At the r2SCAN+U level, NiTeO4 in P21/c, #14 (at a temperature of 300 K) shows a median phonon MFP for thermal transport of 57 nm, a thermal-conductivity-weighted median phonon group velocity of 3.7 km/s and a median phonon scattering time for heat-carrying modes of 15 ps.
According to r2SCAN, pyrochlore Y2Ge2O7 in Fd-3m (at 600 K) has a median phonon MFP for thermal transport of 23 nm, a thermal-conductivity-weighted median phonon group velocity of 4.3 km/s and a median phonon scattering time for heat-carrying modes of 6.0 ps.
According to r2SCAN, InNiNb in F-43m, #216 (at a temperature of 300 K) has a median phonon MFP for thermal transport of 55 nm, a thermal-conductivity-weighted median phonon group velocity of 2.9 km/s and a median phonon scattering time for heat-carrying modes of 14 ps.
According to r2SCAN+U, BaNiF4 in Cmc21 (at 300 K) has a median phonon MFP for thermal transport of 24 nm, a thermal-conductivity-weighted median phonon group velocity of 2.4 km/s and a median phonon scattering time for heat-carrying modes of 7.7 ps.
According to r2SCAN, YN in P63/mmc, #194 (at a temperature of 300 K) has a median phonon MFP for thermal transport of 130 nm, a thermal-conductivity-weighted median phonon group velocity of 3.8 km/s and a median phonon scattering time for heat-carrying modes of 30 ps.
At the r2SCAN level, RuSbAs in Pmn21 (at 300 K) shows a median phonon MFP for thermal transport of 56 nm, a thermal-conductivity-weighted median phonon group velocity of 2.5 km/s and a median phonon scattering time for heat-carrying modes of 22 ps.
According to r2SCAN+rVV10, MgBa2AsP in Cmc21, #36 (at a temperature of 300 K) has a median phonon MFP for thermal transport of 42 nm, a thermal-conductivity-weighted median phonon group velocity of 2.1 km/s and a median phonon scattering time for heat-carrying modes of 20 ps.
At the r2SCAN+rVV10 level, In4CdAs4S in R3m, #160 (at a temperature of 600 K) shows a median phonon MFP for thermal transport of 92 nm, a thermal-conductivity-weighted median phonon group velocity of 2.0 km/s and a median phonon scattering time for heat-carrying modes of 41 ps.